r2SCAN+U gives olivine-type lithium cobalt arsenate a unit cell volume (Z = 4) of 305.8 Å³.